Computed values

formula; space group; functional; calculated E_gap [eV]; lab value
Ni2B; Pnma; r2SCAN; 0.00; Ni2B (I4/mcm): band gap 0 eV (metallic, no gap)
Zr3Ta5N6; C2/m; r2SCAN+SOC; 0.00; -